DFT results

r2SCAN+U, at the ground state's structure predicts that YAl(BO3)2 (R-3) has an estimated depth of Ce³⁺'s 5d level below the conduction band of 1.05 eV. PBEsol, at the ground state's structure gives Sr9Lu3ScGa2O18 (P-3c1) an estimated depth of Ce³⁺'s 5d level below the conduction band of 0.74 eV.